Calculated properties

rhombohedral Y4CuZnGa2 (space group R-3m) | PET-OMat-S (machine-learned potential) | volume of the conventional unit cell (hexagonal axes, 24 atoms): 539.0 Å³
monoclinic InGa3AlNAs4 (space group Cm) | MACE-MPA-0 (machine-learned potential) | volume of the conventional unit cell (Z = 2): 432.1 Å³